Q: What does r2SCAN give for monoclinic Na7La8NS14 in #8?
A: The theoretical density is 3.82 g/cm3, the formation energy with respect to competing phases is 19 meV per atom and the atomization energy per atom is 4.92 eV/atom.

Q: What does HSE06 + SOC give for In0.4375Al0.4375Ga0.125As0.25P0.75/InP on InP(001)?
A: The VBO (In0.4375Al0.4375Ga0.125As0.25P0.75 − InP) is 0.038 eV, the calculated energy gap of In0.4375Al0.4375Ga0.125As0.25P0.75 is 1.730 eV and the calculated energy gap of InP is 1.384 eV.

Q: What does r2SCAN give for tetragonal intermetallic Ca2Pt4ZnAl3 in #115?
A: The interband ε_2 at 0.5 eV is 97, the interband ε_2 at 0.75 eV is 68, the interband ε_2 at 1 eV is 49, the interband ε_2 at 1.25 eV is 32, the interband ε_2 at 1.5 eV is 25 and the interband ε_2 at 2 eV is 15.

Task: estimate the r2SCAN result for orthorhombic cobalt indium zirconium sulfide (CoInZrS3) in #63.
Answer: mean Bader charge on cobalt atoms 0.60 e, mean Bader charge on indium atoms 0.77 e, mean Bader charge on zirconium atoms 2.08 e and mean Bader charge on sulfur atoms -1.15 e